## CsAgSiTe3 (P213)
r2SCAN+rVV10 results
G-modulus: 6 GPa
E-modulus: 15 GPa